Computed values

CoSn₃ [P2₁/m] was studied in r2SCAN, where its Co-projected spin moment magnitude from a calculation with spin-orbit coupling equals 1.02 μB and its total m_s (with SOC) equals 0.97 μB per formula unit. Within r2SCAN, NbVSb₄ [Cm] is found to have a V-projected spin moment magnitude from a calculation with spin-orbit coupling of 0.56 μB. TlCoTiS₃ [P2₁/m] was studied in r2SCAN, where its Co-projected spin moment magnitude from a calculation with spin-orbit coupling equals 1.74 μB and its Ti-projected spin moment magnitude from a calculation with spin-orbit coupling equals 0.15 μB. Within r2SCAN+U+rVV10, NaWCl6 [C2/c] is found to have a W-projected spin moment magnitude from a calculation with spin-orbit coupling of 0.61 μB. Within r2SCAN+U, Cs₃PuO₄(OH)₂·H₂O [P2₁/c] is found to have a Pu-projected spin moment magnitude from a calculation with spin-orbit coupling of 0.94 μB and a total m_s (with SOC) of 0.96 μB per formula unit. MgMnAu₂O₆ [C2/c] was studied in r2SCAN+U, where its Mn-projected spin moment magnitude from a calculation with spin-orbit coupling equals 2.49 μB. EuAu2Si2 [I4/mmm] was studied in r2SCAN, where its Eu-projected spin moment magnitude from a calculation with spin-orbit coupling equals 6.72 μB. Within r2SCAN+rVV10, ZnMn₂Te₄ [Fd3̄m] is found to have a Mn-projected spin moment magnitude from a calculation with spin-orbit coupling of 4.10 μB and a total m_s (with SOC) of 8.05 μB per formula unit. Within r2SCAN, ZrTi2Sb3 [Pmc21] is found to have a Zr-projected spin moment magnitude from a calculation with spin-orbit coupling of 0.27 μB, a Ti-projected spin moment magnitude from a calculation with spin-orbit coupling of 0.88 μB and a total m_s (with SOC) of 2.73 μB per formula unit. Na3InPu3Se8 [R-3m] was studied in r2SCAN+rVV10, where its Pu-projected spin moment magnitude from a calculation with spin-orbit coupling equals 4.42 μB and its total m_s (with SOC) equals 13.58 μB per formula unit. TlLa₂NiO₆ [P2₁/c] was studied in r2SCAN+U, where its Ni-projected spin moment magnitude from a calculation with spin-orbit coupling equals 1.07 μB and its total m_s (with SOC) equals 1.00 μB per formula unit. MgFeIrO6 [P-31c] was studied in r2SCAN+U, where its Fe-projected spin moment magnitude from a calculation with spin-orbit coupling equals 3.94 μB, its Ir-projected spin moment magnitude from a calculation with spin-orbit coupling equals 0.60 μB and its total m_s (with SOC) equals 3.24 μB per formula unit. Within r2SCAN+U, Ta₃V(PO₄)₆ [P1] is found to have a V-projected spin moment magnitude from a calculation with spin-orbit coupling of 1.55 μB and a total m_s (with SOC) of 2.00 μB per formula unit. Within r2SCAN+U, HfGeVO6 [P42nm] is found to have a V-projected spin moment magnitude from a calculation with spin-orbit coupling of 0.81 μB. Within r2SCAN+U+rVV10, CuFe₂I₆Br₂ [P1̄] is found to have a Cu-projected spin moment magnitude from a calculation with spin-orbit coupling of 0.23 μB, a Fe-projected spin moment magnitude from a calculation with spin-orbit coupling of 3.71 μB and a Br-projected spin moment magnitude from a calculation with spin-orbit coupling of 0.15 μB. Na₄PuHf₃S₈ [R3̄m] was studied in r2SCAN, where its Pu-projected spin moment magnitude from a calculation with spin-orbit coupling equals 4.60 μB. Within r2SCAN, Cm(IO3)3 [P21/c] is found to have a magnitude of the Cm spin magnetic moment with spin-orbit coupling of 6.23 μB. Ba₃PuTe₄ [Cmmm] was studied in r2SCAN+rVV10, where its Pu-projected spin moment magnitude from a calculation with spin-orbit coupling equals 5.25 μB and its total m_s (with SOC) equals 5.64 μB per formula unit. NpCmPo₆ [Amm2] was studied in r2SCAN+rVV10, where its Np-projected spin moment magnitude from a calculation with spin-orbit coupling equals 3.76 μB, its magnitude of the Cm spin magnetic moment with spin-orbit coupling equals 6.78 μB and its total m_s (with SOC) equals 3.78 μB per formula unit. Ce2ONTe [I-4m2] was studied in r2SCAN, where its Ce-projected spin moment magnitude from a calculation with spin-orbit coupling equals 0.49 μB. Within r2SCAN+U, Cs₂TlPuBr₆ [Pmmn] is found to have a Pu-projected spin moment magnitude from a calculation with spin-orbit coupling of 4.63 μB and a total m_s (with SOC) of 4.86 μB per formula unit. Within r2SCAN+rVV10, CsAmSe2 [P63/mmc] is found to have an Am-projected spin moment magnitude from a calculation with spin-orbit coupling of 5.79 μB and a total m_s (with SOC) of 5.85 μB per formula unit. Zr2V6Sb9 [P4/nmm] was studied in r2SCAN, where its V-projected spin moment magnitude from a calculation with spin-orbit coupling equals 1.74 μB. Within r2SCAN, Rb2AmO4 [I4/mmm] is found to have an Am-projected spin moment magnitude from a calculation with spin-orbit coupling of 2.70 μB.